Computed values

r2SCAN predicts that RbDy2CuSe4 (Cmcm) (remark: 4f moments left out) has a total spin moment per formula unit of 0.00 μB.

r2SCAN predicts that Ba2PtAu2 (Amm2) has a magnetic moment of 0.00 μB/formula unit.

r2SCAN predicts that LiTi4V3N8 (R-3m) has a net moment per formula unit of 0.00 μB.

AM05 gives La6FeBi2 (P-62m) (remark: other calculations of this phase find no net moment) a magnetic moment per formula unit of 0.67 μB.

r2SCAN gives SrCu2Ga (R-3m) a magnetic moment of 0.00 μB per formula unit.

r2SCAN+U gives K2FeCl5 (P4/mmm) a total magnetic moment of 0.00 μB/formula unit.

r2SCAN gives Sc2Nb2C3 (R-3m) a total magnetic moment of 0.00 μB/formula unit.

r2SCAN gives ThRu2B2C (I4/mmm) a total spin moment of 0.00 μB per formula unit.

r2SCAN predicts that Zr2Si2AsSe (P4mm) has a magnetic moment of 0.00 μB per formula unit.

r2SCAN+U gives BaSr3Mn4O12 (P-6m2) a net moment of 0.00 μB/formula unit.

r2SCAN predicts that Mg2ScO3 (Immm) has a net moment per formula unit of 0.00 μB.

r2SCAN+rVV10 predicts that UTe2Cl (Cmcm) has a magnetic moment of 0.00 μB per formula unit.

r2SCAN+rVV10 gives RbZnGa2As3 (Immm) a magnetic moment per formula unit of 0.00 μB.

HISS predicts that PdFe2CoNi (P4mm) (remark: another spin order may be lower) has a total magnetic moment per formula unit of 9.31 Bohr magnetons.

r2SCAN gives HfMo2O5 (C2/m) (remark: the magnetic order is undecided) a total spin moment per formula unit of 0.60 μB.

r2SCAN+U gives Sc2VO5 (P1) (remark: the magnetic order is undecided) a magnetic moment per formula unit of 1.00 μB.

r2SCAN gives Pt6AsS11 (P2/m) a total spin moment of 0.00 μB/formula unit.

r2SCAN predicts that BeBON (R3m) has a total spin moment of 0.00 μB per formula unit.

PBE gives CoFe3B4 (Pm) (remark: other calculations of this phase find no net moment) a total spin moment of 3.42 μB/formula unit.

r2SCAN+rVV10 gives Li12Cu10Te11 (C2) a magnetic moment of 0.00 μB per formula unit.

r2SCAN predicts that vanadium(IV) oxide (Fm-3m) (remark: another spin order may be lower) has a net magnetic moment of 1.00 μB/formula unit.

r2SCAN predicts that Ca6NiCdSn (Immm) has a magnetic moment of 0.00 μB/formula unit.

r2SCAN gives La2CoGe6 (Pm) (remark: the magnetic order is undecided) a net moment of 0.00 μB/formula unit.

r2SCAN+rVV10 predicts that NiS2 (C2/c) has a net moment per formula unit of 0.00 μB.

PBEsol predicts that CoRhFeGa (Pmmm) (remark: another spin order may be lower) has a M_tot of 4.50 μB per formula unit.

rev-vdW-DF2 gives thorium(IV) selenide (P4/n) a M_tot of 0.00 μB per formula unit.

HSE06 gives FePd2Pt (Fmmm) (remark: another spin order may be lower) a M_tot of 4.35 μB per formula unit.

r2SCAN+U predicts that BiMoO3 (R3c) has a magnetic moment of 0.00 μB/formula unit.

PBEsol gives L12 VPd3 (remark: other calculations of this phase find no net moment) a magnetic moment of 1.21 μB per formula unit.

AM05+SOC predicts that 1T-vanadium(IV) selenide has a magnetic moment of 0.67 μB/formula unit.

r2SCAN gives Tm3S4 (Cmmm) (remark: 4f moments left out) a total magnetic moment of 0.00 μB per formula unit.

r2SCAN+rVV10 predicts that Y8CoRhPd6Sb8 (F-43m) has a total spin moment per formula unit of 1.62 μB.